- K4Tb3ErSe8 (R-3m): r2SCAN+rVV10 (remark: 4f levels left out) calculated bandgap energy 2.22 eV
- MgZn2As2 (P-3m1): DFT-r2SCAN averaged LO-phonon energy E_LO 30 meV
- kotoite-type Ni3(BO3)2, (010) surface plane, terminated by O over half a layer of B, 2 O and 3 Ni, from the bulk band edges: DFT-HSE06 surface IP 9.00 eV
- Li4Pd3PtO8 (C2/m): DFT-r2SCAN occupation n_4d per Pd atom 8.4, barycentre of the filled part of the Pd 4d band referenced to the valence band edge E_v -2.73 eV, occupation n_5d per Pt atom 7.7, barycentre of the filled part of the Pt 5d band referenced to the valence band edge E_v -3.85 eV, occupation n_2p per O atom 5.0, barycentre of the filled part of the O 2p band referenced to the valence band edge E_v -3.76 eV
- Hg2P2Se6 (C2/c): r2SCAN+rVV10 P–Se nearest-neighbor distance 2.17 Å, Hg–Se nearest-neighbor distance 2.60 Å
- ScPo (P6_3/mmc): DFT-r2SCAN unscreened plasma frequency along a 1.99 eV, ω_p,b 1.99 eV, c-axis plasma energy ħω_p 3.93 eV
- YSc12Al3 (P4/mmm): DFT-r2SCAN principal component of the electric field gradient at the yttrium site -3.61 ×10²¹ V/m², yttrium electric field gradient (EFG) asymmetry parameter 0.00
- Ta5VMn4 (P4/mmm): DFT-r2SCAN volume 14.4 Å³/atom
- PtCo3Al (Imm2), on the lattice of PtCu3Al: DFT-r2SCAN average DOS within approximately ±0.2 eV of the Fermi level 0.700 states/eV per atom, spin polarization around the Fermi energy -57.83 %, Voigt–Reuss–Hill shear modulus 58.77 GPa, VRH-averaged elastic modulus E 157.5 GPa, maximum atom-resolved spin moment 2.060 μB, ν_H 0.340
- BaAu2(SO4)4 (C2/m), at 600 K: DFT-r2SCAN ρc_v 2.15 MJ/(m³ K)
- triclinic CaGe2O5, Ge self-interstitial (Ge_i), in the growth that favours it most: r2SCAN with HSE06 band edges (remark: further charges may be stable) formation energy ΔE_f with the Fermi level at the center of the bandgap 3.27 eV
- C4H12N2O13Sr2 (P-1): r2SCAN+rVV10 calculated bandgap energy 3.55 eV
- BaV(BO3)2 (R-3): r2SCAN+U G 46.8 GPa, tensile modulus 123 GPa, Poisson's ratio 0.31, calculated density 4.30 g/cm3, incompressibility K 85.3 GPa, universal anisotropy index A^U 4.6
- ordered Sn0.75Ge0.25Se (P2/c): r2SCAN+rVV10 electronic DOS at the Fermi energy 0.006 per eV per atom
- TaVMo3 (Cmcm): DFT-r2SCAN electronic DOS at the Fermi energy 0.53 per eV per atom
- La3Mg2Ag (P4/mmm): DFT-r2SCAN volume-normalised absorption cross-section of a small spherical particle in water over 400–700 nm 22 μm²/μm³, volume-normalised absorption cross-section of a small spherical particle in water over 700–1350 nm 5.4 μm²/μm³
- Na4WO5 (P-1): DFT-r2SCAN 1D u_rms(Na) at 0 K 0.063 Å, 1D u_rms(W) at 0 K 0.029 Å, 1D u_rms(O) at 0 K 0.055 Å
- Sc3Ni7Ga2 (R-3m): DFT-r2SCAN Ni–Ni nearest-neighbor distance 2.38 Å, Ni–Ga nearest-neighbor distance 2.41 Å, Sc–Ni nearest-neighbor distance 2.79 Å, Sc–Ga nearest-neighbor distance 2.86 Å
- Bi2In4S9 (P21/m): r2SCAN+rVV10 shifted to the HSE06 gap calculated blueshift of the absorption onset from the bandgap 0.22 eV, direct-transition absorption onset at α = 10 × 10⁴ cm⁻¹ 3.07 eV, 589 nm absorption coefficient due to k-conserving transitions 0.00 per μm, ideal solar cell efficiency for a 0.5 μm thick absorber with direct absorption only 8.9 %
- Au3SiP7 (P2_1/m): DFT-r2SCAN principal component of the electric field gradient at the silicon site -1.49 ×10²¹ V/m², silicon electric field gradient (EFG) asymmetry parameter 0.79
- RbNaTl2Br4 (P2/m): r2SCAN+rVV10 shifted to the HSE06 gap refractive index for 589 nm light polarised parallel to the b-axis 1.96, RI at 589 nm (vibration direction 6° from a) 1.97, refractive index (589 nm, nearly ⊥ ab plane) 1.99
- Ni5RhSe8 (F-43m): DFT-r2SCAN Curie temperature (Tc) 41 K
- Na2CrF4 (P2_1/c), at 300 K: r2SCAN+U median mean free path Λ of thermal energy carriers 5.4 nm, median v_g of heat-carrying phonons 2.5 km s⁻¹, median lifetime of heat-carrying phonons 1.9 ps
- FeNiP (P-62m): DFT-HSE06 (remark: doubtful) volume 11.8 Å³/atom
- RhNbO4 (P2/c): DFT-r2SCAN average on-site IFC (Rh) 463 N/m, average on-site IFC (Nb) 386 N/m, average on-site IFC (O) 230 N/m
- HfO2(101) (P4_2/nmc) deposited on InSe(0001) (P-6m2): r2SCAN+rVV10 with HSE06 band edges hole barrier from HfO2 into InSe -2.18 eV, electron barrier from InSe into HfO2 3.02 eV
- InIr3S6 (I4_1/amd), temperature: 300: r2SCAN+rVV10 max. principal κ_L (300 K, BTE, r2SCAN) 20.48 W/m·K, Tr(κ_L)/3 of the isotopically pure material at 300 K (BTE, r2SCAN functional) 18.75 W/m·K, relative weight of four-phonon processes in the scattering of heat-conducting phonons at 300 K (r2SCAN Boltzmann transport) 3.0 %, r2SCAN BTE mean free path Λ_50 at 50% thermal conductivity accumulation at 300 K 196.5 nm, lattice thermal conductivity κ_a at 300 K from r2SCAN BTE calculations 20.48 W/m·K, b-axis lattice thermal conductivity at 300 K from the Boltzmann transport equation with r2SCAN 20.48 W/m·K
- Ag2Au8Zn3 (Cmmm): DFT-r2SCAN bare plasma frequency ω_pl 6.28 eV, Fermi velocity v_F (rms) 10.3 ×10⁵ m/s, resistivity–mean free path product (ρλ) 13.8 ×10⁻¹⁶ Ω m², ħω_p,min 5.31 eV, maximum plasma energy ħω_p 7.56 eV, ρλ product along the best axis 10.1 ×10⁻¹⁶ Ω m²
- Pt3In2 (P6_3/mmc): DFT-r2SCAN calculated density 14.35 g/cm3, formation energy ΔE_cp relative to the most competing phases -34 meV per atom, crystal binding energy relative to isolated atoms 4.95 eV per atom, density of states at the Fermi energy 0.14 per eV per atom
- Sc3Zr3Ni2H (Cm): DFT-r2SCAN calculated bandgap energy 0.00 eV
- TeSe2 (R-3m): r2SCAN + SOC (remark: The undoped crystal's own electrons and holes change the coefficient by 10 μV/K or more up to 10¹⁹ per cm³ at 300 K, up to 10²⁰ at 600 K and up to 10²⁰ at 900 K, and the second set's often at heavier doping and lower temperature too. Those values, of which some even have their sign reversed, hang on the gap, and on giving electrons and holes the same relaxation time. r2SCAN usually makes a gap too narrow. HSE06 gives these bands a gap of 0.21 eV) intrinsic S_aa(300 K) -127 μV K⁻¹, intrinsic S_aa(600 K) -58 μV K⁻¹, intrinsic S_aa(900 K) -36 μV K⁻¹, thermoelectric power of the undoped crystal parallel to the c axis at 300 K -13 μV K⁻¹, thermoelectric power of the undoped crystal parallel to the c axis at 600 K 26 μV K⁻¹, thermoelectric power of the undoped crystal parallel to the c axis at 900 K 56 μV K⁻¹
- Sc3GeSe2 (Immm), +1.5% uniaxial strain along [100]: DFT-HSE06 volume 20.7 Å³/atom